Calculated properties

| Crystal | Functional | Remark | κ_AF at 100 K [W/(m·K)] | κ_AF at 150 K [W/(m·K)] | κ_AF at 200 K [W/(m·K)] | κ_AF at 250 K [W/(m·K)] | κ_AF at 400 K [W/(m·K)] | κ_AF at 500 K [W/(m·K)] |
|---|---|---|---|---|---|---|---|---|
| a-Hf–Si–Ta–O (28.1 at.% Hf, 3.3 at.% Si, 1.7 at.% Ta and 66.9 at.% O) | r2SCAN+rVV10 | a learned potential made the glass; this method failed its lab check; its conductivities tend to be low | 0.395 | 0.545 | 0.661 | 0.747 | 0.889 | 0.934 |